formula  symmetry  method  remark  result
cubic perovskite SrNbO₃  Pm3̄m  DFT-r2SCAN  has imaginary modes  wavenumber of the most imaginary phonon mode -91 cm^-1
KHSi2O5  Pnma  DFT-r2SCAN  has imaginary modes  wavenumber of the most imaginary phonon mode -583 cm^-1; phonon cut-off frequency ν_max 1459 cm^-1; highest zone-centre LO frequency 1459 cm^-1
Sr₃Co₂NbO₉  C2  r²SCAN+U  has imaginary modes  wavenumber of the most imaginary phonon mode -209 cm^-1
germanium telluride (GeTe)  Pmmn  r²SCAN+rVV10  has imaginary modes  wavenumber of the most imaginary phonon mode -98 cm^-1
cubic calcium titanate  Pm3̄m  DFT-r2SCAN  has imaginary modes  wavenumber of the most imaginary phonon mode -208 cm^-1; phonon cut-off frequency ν_max 902 cm^-1; highest zone-centre LO frequency 844 cm^-1
yttrium fluorosulfide (YSF)  P6₃/mmc  DFT-r2SCAN  has imaginary modes  wavenumber of the most imaginary phonon mode -114 cm^-1; phonon cut-off frequency ν_max 533 cm^-1
PZO (PbZrO₃)  I4/mcm  DFT-r2SCAN  has imaginary modes  wavenumber of the most imaginary phonon mode -110 cm^-1; phonon cut-off frequency ν_max 790 cm^-1